DFT results

At the r²SCAN level, Sc2Se2S (C2/m) shows an average LO phonon energy of 39 meV.
According to r²SCAN, Cu2TeS3 (Cc) has an average LO phonon energy of 23 meV.
At the r²SCAN level, ordered Sr0.5Ca0.5GeN2 (I-4) shows an average LO phonon energy of 61 meV.
At the r²SCAN level, ordered AlSb0.125As0.875 (F-43m) shows an average LO phonon energy of 48 meV.
According to r²SCAN, cubic La2O3 (Ia-3) has an average LO phonon energy of 64 meV.
According to r²SCAN, CaYCuTe2S (Cmcm) has an average LO phonon energy of 26 meV.
According to r2SCAN+rVV10 and r2SCAN, ordered AlSb0.75As0.25 (P-43m) has an average LO phonon energy of 43 meV.
At the r2SCAN+rVV10 and r2SCAN level, Ba2GeTe2S2 (P21/m) shows an average LO phonon energy of 19 meV.